Simulation summary

[r2SCAN] CrZn7 (Fm-3m): unscreened plasma energy of free electrons = 4.59 eV, lowest plasmon = 13.17 eV, plasmonic quality −ε1/ε2 at 633 nm = 0.64, sunlight absorbed by an opaque piece = 27 %, daylight through a 10 nm film = 14 %, mean interband ε2 from 800 to 2500 nm = 77